## LiAs (P2₁/c, monoclinic), holes
HSE06 with spin–orbit coupling results
Seebeck coefficient at 600 K and a carrier concentration of 1e+18 cm⁻³: 579 μV K⁻¹
Seebeck coefficient at 600 K and a carrier concentration of 1e+19 cm⁻³: 382 μV K⁻¹
Seebeck coefficient at 600 K and a carrier concentration of 1e+20 cm⁻³: 191 μV K⁻¹
Seebeck coefficient at 600 K and a carrier concentration of 1e+21 cm⁻³: 59 μV K⁻¹

## Sr2GaNbO6 (I4/m), electrons
HSE06 with spin–orbit coupling results
Seebeck coefficient at 600 K and a carrier concentration of 1e+18 cm⁻³: -785 μV K⁻¹
Seebeck coefficient at 600 K and a carrier concentration of 1e+19 cm⁻³: -586 μV K⁻¹
Seebeck coefficient at 600 K and a carrier concentration of 1e+20 cm⁻³: -390 μV K⁻¹
Seebeck coefficient at 600 K and a carrier concentration of 1e+21 cm⁻³: -203 μV K⁻¹

## BiGaS₃ (Ama2, orthorhombic), electrons
r2SCAN with spin–orbit coupling results
Seebeck coefficient at 600 K and a carrier concentration of 1e+18 cm⁻³: -531 μV K⁻¹
Seebeck coefficient at 600 K and a carrier concentration of 1e+19 cm⁻³: -337 μV K⁻¹
Seebeck coefficient at 600 K and a carrier concentration of 1e+20 cm⁻³: -174 μV K⁻¹
Seebeck coefficient at 600 K and a carrier concentration of 1e+21 cm⁻³: -78 μV K⁻¹

## Na2La2Ti3O10 (I4/mmm), electrons
r2SCAN with spin–orbit coupling results
Seebeck coefficient at 600 K and a carrier concentration of 1e+18 cm⁻³: -532 μV K⁻¹
Seebeck coefficient at 600 K and a carrier concentration of 1e+19 cm⁻³: -333 μV K⁻¹
Seebeck coefficient at 600 K and a carrier concentration of 1e+20 cm⁻³: -139 μV K⁻¹
Seebeck coefficient at 600 K and a carrier concentration of 1e+21 cm⁻³: -54 μV K⁻¹

## ordered Sr₁.₂₅Ca₀.₇₅Si (Pm, monoclinic), holes
r2SCAN with spin–orbit coupling results
remark: The undoped crystal's own electrons and holes change the coefficient by 10 μV/K or more up to 10¹⁸ per cm³ at 600 K and up to 10¹⁹ at 900 K, and the second set's often at heavier doping and lower temperature too. Those values, of which some even have their sign reversed, hang on the gap, and on giving electrons and holes the same relaxation time. r2SCAN usually makes a gap too narrow. HSE06 gives these bands a gap of 0.84 eV
Seebeck coefficient at 600 K and a carrier concentration of 1e+18 cm⁻³: 597 μV K⁻¹
Seebeck coefficient at 600 K and a carrier concentration of 1e+19 cm⁻³: 474 μV K⁻¹
Seebeck coefficient at 600 K and a carrier concentration of 1e+20 cm⁻³: 278 μV K⁻¹
Seebeck coefficient at 600 K and a carrier concentration of 1e+21 cm⁻³: 100 μV K⁻¹

## In₂Te₃ (Imm2, orthorhombic), holes
HSE06 with spin–orbit coupling results
Seebeck coefficient at 600 K and a carrier concentration of 1e+18 cm⁻³: 577 μV K⁻¹
Seebeck coefficient at 600 K and a carrier concentration of 1e+19 cm⁻³: 381 μV K⁻¹
Seebeck coefficient at 600 K and a carrier concentration of 1e+20 cm⁻³: 194 μV K⁻¹
Seebeck coefficient at 600 K and a carrier concentration of 1e+21 cm⁻³: 44 μV K⁻¹

## ilmenite-type ZnGeO₃ (R3̄, rhombohedral), electrons
HSE06 with spin–orbit coupling results
Seebeck coefficient at 600 K and a carrier concentration of 1e+18 cm⁻³: -415 μV K⁻¹
Seebeck coefficient at 600 K and a carrier concentration of 1e+19 cm⁻³: -224 μV K⁻¹
Seebeck coefficient at 600 K and a carrier concentration of 1e+20 cm⁻³: -75 μV K⁻¹

## La2Ti2SiO9 (C2/m), electrons
r2SCAN with spin–orbit coupling results
Seebeck coefficient at 600 K and a carrier concentration of 1e+18 cm⁻³: -717 μV K⁻¹
Seebeck coefficient at 600 K and a carrier concentration of 1e+19 cm⁻³: -518 μV K⁻¹
Seebeck coefficient at 600 K and a carrier concentration of 1e+20 cm⁻³: -318 μV K⁻¹
Seebeck coefficient at 600 K and a carrier concentration of 1e+21 cm⁻³: -107 μV K⁻¹

## HgZnSe2 (I-42d), holes
HSE06 with spin–orbit coupling results
Seebeck coefficient at 600 K and a carrier concentration of 1e+18 cm⁻³: 587 μV K⁻¹
Seebeck coefficient at 600 K and a carrier concentration of 1e+19 cm⁻³: 390 μV K⁻¹
Seebeck coefficient at 600 K and a carrier concentration of 1e+20 cm⁻³: 206 μV K⁻¹
Seebeck coefficient at 600 K and a carrier concentration of 1e+21 cm⁻³: 85 μV K⁻¹

## ordered AgTe₀.₅S₀.₅ (Cmc2₁, orthorhombic), electrons
HSE06 with spin–orbit coupling results
Seebeck coefficient at 600 K and a carrier concentration of 1e+18 cm⁻³: -47 μV K⁻¹
Seebeck coefficient at 600 K and a carrier concentration of 1e+19 cm⁻³: -54 μV K⁻¹
Seebeck coefficient at 600 K and a carrier concentration of 1e+20 cm⁻³: -92 μV K⁻¹
Seebeck coefficient at 600 K and a carrier concentration of 1e+21 cm⁻³: -45 μV K⁻¹

## SrYSi4N7 (P63mc), electrons
HSE06 with spin–orbit coupling results
Seebeck coefficient at 600 K and a carrier concentration of 1e+18 cm⁻³: -520 μV K⁻¹
Seebeck coefficient at 600 K and a carrier concentration of 1e+19 cm⁻³: -326 μV K⁻¹
Seebeck coefficient at 600 K and a carrier concentration of 1e+20 cm⁻³: -169 μV K⁻¹
Seebeck coefficient at 600 K and a carrier concentration of 1e+21 cm⁻³: -64 μV K⁻¹

## CaHf(BO3)2 (R-3), holes
HSE06 with spin–orbit coupling results
Seebeck coefficient at 600 K and a carrier concentration of 1e+18 cm⁻³: 790 μV K⁻¹
Seebeck coefficient at 600 K and a carrier concentration of 1e+19 cm⁻³: 592 μV K⁻¹
Seebeck coefficient at 600 K and a carrier concentration of 1e+20 cm⁻³: 394 μV K⁻¹
Seebeck coefficient at 600 K and a carrier concentration of 1e+21 cm⁻³: 202 μV K⁻¹

## Nd₄Cu₂O₇ (C2/m, monoclinic), electrons
DFT-HSE06 results
Seebeck coefficient at 600 K and a carrier concentration of 1e+18 cm⁻³: -504 μV K⁻¹
Seebeck coefficient at 600 K and a carrier concentration of 1e+19 cm⁻³: -310 μV K⁻¹
Seebeck coefficient at 600 K and a carrier concentration of 1e+20 cm⁻³: -150 μV K⁻¹
Seebeck coefficient at 600 K and a carrier concentration of 1e+21 cm⁻³: -97 μV K⁻¹

## Cs₂LiScCl₆ (R3̄m, rhombohedral), holes
r2SCAN with spin–orbit coupling results
Seebeck coefficient at 600 K and a carrier concentration of 1e+18 cm⁻³: 785 μV K⁻¹
Seebeck coefficient at 600 K and a carrier concentration of 1e+19 cm⁻³: 587 μV K⁻¹
Seebeck coefficient at 600 K and a carrier concentration of 1e+20 cm⁻³: 392 μV K⁻¹
Seebeck coefficient at 600 K and a carrier concentration of 1e+21 cm⁻³: 217 μV K⁻¹

## RbC₄N₅ (P2₁/c, monoclinic), holes
r2SCAN with spin–orbit coupling results
remark: The holes are so heavy that they may hop rather than move in bands, which the calculation assumes
Seebeck coefficient at 600 K and a carrier concentration of 1e+18 cm⁻³: 782 μV K⁻¹
Seebeck coefficient at 600 K and a carrier concentration of 1e+19 cm⁻³: 583 μV K⁻¹
Seebeck coefficient at 600 K and a carrier concentration of 1e+20 cm⁻³: 384 μV K⁻¹
Seebeck coefficient at 600 K and a carrier concentration of 1e+21 cm⁻³: 183 μV K⁻¹

## Cs₃AuGe₄ (Pmmn, orthorhombic), electrons
HSE06 with spin–orbit coupling results
Seebeck coefficient at 600 K and a carrier concentration of 1e+18 cm⁻³: -588 μV K⁻¹
Seebeck coefficient at 600 K and a carrier concentration of 1e+19 cm⁻³: -391 μV K⁻¹
Seebeck coefficient at 600 K and a carrier concentration of 1e+20 cm⁻³: -200 μV K⁻¹
Seebeck coefficient at 600 K and a carrier concentration of 1e+21 cm⁻³: -58 μV K⁻¹